When Sr3PbH2 [Cmcm] is calculated with HISS, the volume of the conventional unit cell is 658.8 Å³ and the number of atoms in the cell is 24.
When FeCo [Fd-3m] is calculated with DFT-r2SCAN, the volume of the conventional unit cell (16 atoms) is 181.6 Å³ and the volume per atom is 11.35 Å³.
When Hf3NbO8 [P-4m2] is calculated with r2SCAN+rVV10, the volume of the conventional unit cell is 129.8 Å³ and the number of atoms in the cell is 12.
When YBiHf2O8 [P-1] is calculated with DFT-PBEsol, the volume of the conventional unit cell (24 atoms) is 304.1 Å³ and the volume per atom is 12.67 Å³.
We ran DFT-HSE06 on YPt3B [P4mm] and found that its volume of the conventional unit cell is 78.55 Å³, its number of formula units Z is 1 and its volume per atom is 15.71 Å³.
We ran PBE+D3(BJ) on AlBAs2 [P-6m2] and found that its volume of the conventional unit cell (Z = 3) is 224.8 Å³.
When Ag3AsSe4 [Pmn2_1] is calculated with DFT-PBEsol, the volume of the conventional unit cell (16 atoms) is 386.5 Å³.
When RhAlCu2 [Pmm2] is calculated with DFT-r2SCAN, the volume of the conventional unit cell is 102.7 Å³ and the number of atoms in the cell is 8.
We ran DFT-HSE06 on Ba4AsBr4Cl [Immm] and found that its volume of the conventional unit cell is 795.8 Å³ and its number of atoms in the cell is 20.
When CuHfF6 [R-3] is calculated with PET-OMat-S (machine-learned potential), the volume of the conventional unit cell (hexagonal axes) is 362.4 Å³, the number of formula units Z is 3 and the volume per atom is 15.10 Å³.
When MnFe3 [Cmmm] is calculated with DFT-r2SCAN (remark: doubtful), the volume of the conventional unit cell is 80.33 Å³, the number of atoms in the cell is 8 and the volume per atom is 10.04 Å³.
When CuRuI6 [C2/m] is calculated with r2SCAN+U+rVV10, the volume of the conventional unit cell is 515.4 Å³ and the number of formula units Z is 2.